Crystal, Space group, Method, Result
cubic cadmium telluride, #216, r2SCAN, unit cell volume 279.6 Å³; number of atoms in the cell 8
PbCdSSe, Pmm2, PBEsol, unit cell volume (Z = 1) 101.1 Å³; volume per atom 25.27 Å³
Rb2SbB3O8, P21/c, r2SCAN, unit cell volume (56 atoms) 750.4 Å³; volume per atom 13.40 Å³
ScGaInAlN4, #6, r2SCAN, unit cell volume 102.8 Å³; number of formula units Z 1